Simulation summary

Crystal; Space group; Theory; Remark; Result
Na3Ca2US6; C2/m, no. 12; DFT-r2SCAN; -; "energy above hull 0.0 meV/atom; cohesive energy 4.45 eV/atom; density 3.49 g/cm³; formation energy with spin-orbit coupling -1.913 eV/atom"
DyFe3(BO3)4; P3_121, no. 152; r²SCAN+U; 4f levels left out; "energy above hull 19 meV/atom; density 4.74 g/cm³; net moment without 4f moments 0.00 μB per formula unit"